Simulation summary

tetragonal Ba2TiSi2O8(100)/orthorhombic Bi2GeO5(110)
functional: r²SCAN+rVV10 with HSE06 band edges
valence offset (film less substrate): -1.19 eV

Sr2PO3N (Pnma), Sr_i
functional: r²SCAN with HSE06 band edges
remark: further charges may be stable
zero phonon line (hole capture at charge +1): 3.91 eV
relaxation energy (hole capture at charge +1): 0.76 eV
mean phonon energy (hole capture at charge +1): 54 meV
classical barrier to nonradiative capture (hole capture at charge +1): 3.23 eV
emission peak if radiative (hole capture at charge +1): 3.14 eV
emission width at 300 K (hole capture at charge +1): 0.54 eV

HfRhAl2 (Cmcm)
functional: r²SCAN
volume: 17 Å³ per atom

La2AgP2O (C2/m)
functional: MACE-MPA-0 (machine-learned potential)
formation energy: -1.8 eV per atom

C10H8I2N2Pt (C2/c)
functional: TM
remark: doubtful
electron effective mass: 2.84 electron masses

Ag2In (C2/c)
functional: SOGGA11
density of states within about 0.2 eV of the Fermi level: 0.320 states/eV per atom

C2H4NaO6P (P2/c)
functional: r²SCAN+rVV10
electron mass (along b): 2.3 m_e
electron mass (at 10° from c): 11 m_e
electron mass (at 10° from the normal to the bc plane): 38 m_e

CuIn4AlS8 (P-42m)
functional: HSE
calculated smallest direct gap: 1.789 eV

Au3In (Pm-3m), on the lattice of Pd3In
functional: GGA-PBEsol
density of states within about 0.2 eV of the Fermi level: 0.283 states/eV per atom
mean Fermi velocity: 12.31 10⁵ m/s

La2Mg12In7 (P-3)
functional: r²SCAN
elastic constant (C15): -3.2 GPa

(1 0 0)-oriented cementite-type tricobalt carbide surface, Co-terminated, with C beneath
functional: r²SCAN
surface energy: 2.6 J/m²

SrThS3 (Pnma)
functional: r²SCAN+rVV10 shifted to the HSE06 gap
onset of direct absorption at 1 per μm: 3.15 eV
calculated onset above band gap: 0.31 eV
onset of direct absorption at 10 per μm: 3.58 eV
direct absorption at 589 nm: 0.00 per μm
efficiency of an ideal solar cell 0.5 μm thick by direct absorption: 3.0 %